First-principles data

- CuIrS2 (space group P21/m), (100) surface, 11.8 Å film: PET-OMat-S (machine-learned potential) surface energy γ 0.58 J m⁻²
- Na4Bi3MnSe8 (space group R-3m): r2SCAN+rVV10 Bi 6s partial density of states at the Fermi level per eV per Bi atom 0.019, Bi 6p partial density of states at the Fermi level per eV per Bi atom 0.012, Mn 3d partial density of states at the Fermi level per eV per Mn atom 0.71, Se 4p partial density of states at the Fermi level per eV per Se atom 0.35
- Mn4FeGe3 (space group P-31m), Mn_i⁰ center, 32-atom cell: PBEsol+DMFT largest long-lived d-shell local moment in the paramagnetic state 3.115 Bohr magnetons, maximum short-time (τ = 0) d-shell moment 3.363 Bohr magnetons
- HfPdNi (space group I4mm): PET-OMat-S (machine-learned potential) lowest Γ-point phonon frequency excluding acoustic modes (imaginary reported as negative) 130.1 cm^-1